Calculated properties

| compound | symmetry | case | functional | remark | result |
|---|---|---|---|---|---|
| CdInPSe | R3m | small electron polaron | r2SCAN+rVV10 | no self-trapped carrier was found | polaron stabilization energy 0.00 eV |
| RbCuThS3 | Cmcm | 300 K | r2SCAN+rVV10 | - | κ_lat (a axis) 2.7 W/mK; κ_lat (b axis) 0.75 W/mK; κL,c 2.1 W/mK |
| Ba2SrBi6Ta6O27 | Immm | - | r2SCAN shifted to the HSE06 gap | - | E_onset (direct absorption, α = 1/μm) 4.30 eV; theoretical absorption onset relative to the band gap 0.72 eV; E_onset (direct absorption, α = 10/μm) 4.95 eV; direct absorption coefficient at 589 nm 0.00 per μm; ideal solar cell efficiency for a 0.5 μm thick absorber with direct absorption only 0.0 % |
| LaCu2P2 | P-3m1 | - | PET-OMAD-S (machine-learned potential) | - | E_f -0.8 eV/atom |
| Sc6NiCu | I4/mmm | - | r2SCAN | - | minimum Sc–Cu interatomic distance 2.76 Å; minimum Sc–Ni interatomic distance 2.76 Å; nearest-neighbour Sc–Sc distance 3.11 Å |
| Cr(110) on ZnO(10−10) (wurtzite structure) | - | - | r2SCAN+rVV10 with HSE06 band edges | - | Schottky barrier Φn -0.21 eV |
| AcZnTaO5 | C2/c | - | r2SCAN | - | minimum Zn–O interatomic distance 1.94 Å; minimum Ta–O interatomic distance 1.96 Å; minimum Ac–O interatomic distance 2.56 Å |
| SrPb2Bi | P4/mmm | +1.6% biaxial strain parallel to (110) | HSE06 | - | mean Fermi speed 7.015 10⁵ m/s; strain-induced change in total energy 2.783 meV/atom; mean in-plane normal stress in the tension-positive convention 1.069 GPa |
| Ta2NbMo5 | I4/mmm | - | r2SCAN | - | spectral extent of optical hyperbolicity 0.00 eV; interband ε2 averaged over 800–2500 nm 33 |
| double perovskite Ba2ScTaO6 | Fm-3m | at 600 K | r2SCAN | - | upper cut-off frequency enclosing 50% of the integrated spectral thermal conductivity κ(ω) for 100 nm grains 100 cm-1; upper cut-off frequency enclosing 90% of the integrated spectral thermal conductivity κ(ω) for 100 nm grains 319 cm-1 |
| glassy indium-gallium-zinc-oxygen (14.3 at.% In, 14.3 at.% Ga, 14.3 at.% Zn and 57.1 at.% O) | - | substitutional Cr on the In site (Cr_{In}), mean of the individual site values | HSE06 | this method failed its lab check; a learned potential made the glass | ε(3+/+) − Ev 0.57 eV; Ec − ε(3+/+) 2.13 eV |
| BaSn2O3 | C2/c | - | HSE06 + SOC | - | intrinsic Seebeck coefficient at 900 K with DOS scattering 58 μV K⁻¹ |
| Y5Cu2Te2 | Cmce | - | r2SCAN+rVV10 | - | bulk modulus 63 GPa |
| NbNiCu | P6/mmm | - | r2SCAN | - | theoretical energy band gap 0.0 eV |
| CoCO3 | Cmcm | - | HSE06 | - | theoretical energy band gap 4.7 eV |
| Sr2PdAl3 | R-3m | - | r2SCAN | metallic, and in good metals electrons carry most of the heat | B/G 1.58; longitudinal sound velocity 4.98 km s⁻¹; transverse sound velocity 2.92 km s⁻¹; average sound velocity 3.24 km s⁻¹; TD 342 K; minimum lattice contribution to the thermal conductivity 0.76 W/mK |
| ThSe2Cl2 | C2/m | -1.5% biaxial strain parallel to (001) | HSE06+D3(BJ) | - | volume 28 Å3/atom |
| Cu2C3S3 | P-1 | n-type conduction | r2SCAN + SOC | The undoped crystal's own electrons and holes change the coefficient by 10 μV/K or more up to 10²¹ per cm³ at 300 K, up to 10²¹ at 600 K and up to 10²¹ at 900 K, and the second set's often at heavier doping and lower temperature too. Those values hang on the overlap, and on giving electrons and holes the same relaxation time. r2SCAN can close a real gap. HSE06 gives these bands no gap | thermoelectric power (TEP) at 300 K with doping of 1e+18 per cubic centimetre -21 μV K⁻¹; thermoelectric power (TEP) at 300 K with doping of 1e+19 per cubic centimetre -21 μV K⁻¹; thermoelectric power (TEP) at 300 K with doping of 1e+20 per cubic centimetre -21 μV K⁻¹; thermoelectric power (TEP) at 300 K with doping of 1e+21 per cubic centimetre -16 μV K⁻¹ |
| ordered Au2Ga0.5Al0.5 | P4/mmm | - | r2SCAN | - | volume 17 Å3/atom |
| Cs3Sr2US6 | C2/m | - | r2SCAN+rVV10 | - | E_f -1.9 eV/atom |
| FeSc3O6 | Ia-3 | - | r2SCAN+U | - | net magnetization 0.0 μ_B/atom |
| RbTmS2 | R-3m | free holes | r2SCAN + SOC | - | peak τ-scaled power factor σS²/τ at 300 K 7.9 ×10¹⁰ W/(m K² s); peak τ-scaled power factor σS²/τ at 600 K 20 ×10¹⁰ W/(m K² s); peak τ-scaled power factor σS²/τ at 900 K 38 ×10¹⁰ W/(m K² s) |
| Ca2Cu15Ag2 | R-3m | - | r2SCAN | - | theoretical energy band gap 0.0 eV |
| Pd3Ag8 | C2/m | - | r2SCAN | - | unscreened Drude plasma energy 6.54 eV; lowest of the three principal unscreened plasma energies 6.10 eV; localized surface plasmon resonance quality factor −ε1/ε2 at 633 nm 0.67; solar absorptance at zero transmittance 29 %; luminous transmittance of a 10 nm thick film 38 %; spectral extent of optical hyperbolicity 0.00 eV |